a-SiCN:H (53 at.% Si, 10 at.% C, 11 at.% N and 26 at.% H, 2.254 g/cm3) by r²SCAN+rVV10 (remark: a learned potential made the glass; the alloy has partly unmixed) → harmonic phonon specific heat at 500 K 1.04 J g⁻¹ K⁻¹, harmonic phonon specific heat at 600 K 1.11 J g⁻¹ K⁻¹